LiBaAgSiS4 [No. 82] by r2SCAN => calculated band gap 2.38 eV
Ba2OF2 [No. 72] by HSE06 => calculated band gap 4.83 eV
Cs10Mo6N15 [No. 167] by HSE06 => calculated band gap 0.00 eV
Ti3S4 [C2/m] by HSE06 => calculated band gap 0.00 eV
C14H18Ag2Cl4N2 [No. 12] by HISS => calculated band gap 1.72 eV
HfHO [P-4m2] by r2SCAN+rVV10 => calculated band gap 0.00 eV
Y3GaTe2 [No. 71] by r2SCAN => calculated band gap 0.00 eV
PoS2 [No. 164] by HSE06+D3 => calculated band gap 0.93 eV
CuTa2S6 [No. 12] by HSE06 => calculated band gap 0.31 eV
Cd2Sn2AsP3 [No. 42] by HSE06 => calculated band gap 0.44 eV
SrCa2PuO6 [No. 146] by HSE06 => calculated band gap 2.76 eV
Fe3Ir8 [No. 12] by r2SCAN => calculated band gap 0.00 eV